Computed values

Formula  Symmetry  Method  Remark  Formation energy from the elements [eV per atom]
CuHSe  Ama2, orthorhombic  r²SCAN  -  0.0
Ca2CuZn4Ge3  P-4m2  LDA  -  -0.4
SrMgBi$_{2}$  I4/mmm, tetragonal  r²SCAN  -  -0.7
Sr$_{3}$Pt$_{2}$Zn$_{3}$  Cmcm, orthorhombic  r²SCAN  -  -0.6
Sr$_{2}$SbH  P4/mmm, tetragonal  r²SCAN+rVV10  -  -1.0
Hf$_{3}$CS$_{3}$  P2$_{1}$/m, monoclinic  r²SCAN  -  -1.6
orthorhombic FeB$_{4}$  -  PBEsol  -  -0.2
ordered Hg$_{0.2}$Cd$_{0.8}$  I4/mmm, tetragonal  r²SCAN  -  0.0
InNb5Te3  Cm  r²SCAN+rVV10  -  -0.3
ThRuOsGe2  I-4m2  r²SCAN  -  -0.6
NiIrS4  P21/c  r²SCAN  -  -0.4
MnCo$_{2}$Al$_{2}$Ga$_{2}$  F222, orthorhombic  r²SCAN  doubtful: it includes the strain energy of another functional's geometry  -0.3
MnNi$_{4}$  I4/m, tetragonal  r²SCAN  -  -0.1
BaBiBS$_{4}$  C2/m, monoclinic  LDA  doubtful: it includes the strain energy of another functional's geometry  -1.0
NiPdAu  Cmcm, orthorhombic  r²SCAN  -  0.0
Sr$_{2}$Au$_{6}$Al$_{3}$  R$\bar{3}$c, rhombohedral  r²SCAN  -  -0.7